DFT results

We ran r2SCAN on Ca₂PdPt₄Sb₃ (P4̄m2) and found that its ρλ along the worst axis is 37.0 ×10⁻¹⁶ Ω m².
We ran r2SCAN+rVV10 on SrZrAs₂ (R3m) and found that its ρλ along the worst axis is 158 ×10⁻¹⁶ Ω m².
When Ca₃LaRh₈ (R3m) is calculated with r2SCAN, the ρλ along the worst axis is 11.9 ×10⁻¹⁶ Ω m².
We ran r2SCAN on PtInGe (C2/m) and found that its ρλ along the worst axis is 20.0 ×10⁻¹⁶ Ω m².
We ran r2SCAN on Ho5Ir3 (P63/mcm) and found that its ρλ along the worst axis is 34.2 ×10⁻¹⁶ Ω m².
We ran r2SCAN on SrPtZnGa (R3m) and found that its ρλ along the worst axis is 42.2 ×10⁻¹⁶ Ω m².
When Y₂Ni₃Al (P6₃/mmc) is calculated with r2SCAN, the ρλ along the worst axis is 18.3 ×10⁻¹⁶ Ω m².
We ran r2SCAN on Y₂Pt₄AuGe₃ (P4̄m2) and found that its ρλ along the worst axis is 28.8 ×10⁻¹⁶ Ω m².
We ran r2SCAN+rVV10 on Ni₂Te₃ (R3̄m) and found that its ρλ along the worst axis is 29.6 ×10⁻¹⁶ Ω m².
We ran r2SCAN on Sc₅In₂Bi (I4/mcm) and found that its ρλ along the worst axis is 30.8 ×10⁻¹⁶ Ω m².
When ScZrGaAl (P2/m) is calculated with r2SCAN, the ρλ along the worst axis is 16.4 ×10⁻¹⁶ Ω m².
When Ta14V (P42/mnm) is calculated with r2SCAN, the ρλ along the worst axis is 31.6 ×10⁻¹⁶ Ω m².